Computed values

compound; space group; theory; largest absolute integrated magnetization in any Nb atomic sphere [μ_B]; largest absolute integrated magnetization in any Te atomic sphere [μ_B]
W2NbTe2Se4; P3m1; HSE06; 0.39; 0.12